Computed values

## rhombohedral Rb₂PbTe₃O₁₂ (R3̄m)
r²SCAN shifted to the HSE06 gap results
calculated absorption onset relative to the band gap: 0.83 eV
optical absorption edge at 10 μm⁻¹ (direct transitions only): 3.86 eV
α at 589 nm (direct transitions only): 0.00 per μm
ideal solar cell efficiency for a 0.5 μm thick absorber with direct absorption only: 3.0 %

## DyAl3C3 (P63/mmc)
r²SCAN shifted to the HSE06 gap results
remark: 4f levels left out
calculated absorption onset relative to the band gap: 1.15 eV
optical absorption edge at 10 μm⁻¹ (direct transitions only): 1.97 eV
α at 589 nm (direct transitions only): 14 per μm
ideal solar cell efficiency for a 0.5 μm thick absorber with direct absorption only: 4.8 %

## Ba3PaPu2O9 (C2/m)
r²SCAN shifted to the HSE06 gap results
calculated absorption onset relative to the band gap: 0.00 eV
optical absorption edge at 10 μm⁻¹ (direct transitions only): 0.92 eV
ideal solar cell efficiency for a 0.5 μm thick absorber with direct absorption only: 18.3 %

## Sr3As2 (P-3m1)
r²SCAN+rVV10 shifted to the HSE06 gap results
calculated absorption onset relative to the band gap: 0.52 eV
optical absorption edge at 10 μm⁻¹ (direct transitions only): 2.12 eV
α at 589 nm (direct transitions only): 8.9 per μm
ideal solar cell efficiency for a 0.5 μm thick absorber with direct absorption only: 21.6 %

## orthorhombic RbCe₂CuS₄ (Cmcm)
r²SCAN+rVV10 shifted to the HSE06 gap results
calculated absorption onset relative to the band gap: 0.40 eV
optical absorption edge at 10 μm⁻¹ (direct transitions only): 4.10 eV
α at 589 nm (direct transitions only): 0.77 per μm
ideal solar cell efficiency for a 0.5 μm thick absorber with direct absorption only: 14.2 %

## monoclinic Ca₃CoRhO₆ (C2/c)
r²SCAN+U shifted to the HSE06 gap results
calculated absorption onset relative to the band gap: 0.10 eV
optical absorption edge at 10 μm⁻¹ (direct transitions only): 1.71 eV
α at 589 nm (direct transitions only): 4.4 per μm
ideal solar cell efficiency for a 0.5 μm thick absorber with direct absorption only: 28.1 %

## hexagonal KPbAs (P6₃mc)
r²SCAN shifted to the HSE06 gap with spin–orbit coupling results
calculated absorption onset relative to the band gap: 0.08 eV
optical absorption edge at 10 μm⁻¹ (direct transitions only): 1.55 eV
α at 589 nm (direct transitions only): 25 per μm
ideal solar cell efficiency for a 0.5 μm thick absorber with direct absorption only: 10.9 %

## monoclinic LiAgPdF₅ (C2/c)
r²SCAN shifted to the HSE06 gap results
calculated absorption onset relative to the band gap: 0.05 eV
optical absorption edge at 10 μm⁻¹ (direct transitions only): 3.00 eV
α at 589 nm (direct transitions only): 0.00 per μm
ideal solar cell efficiency for a 0.5 μm thick absorber with direct absorption only: 8.7 %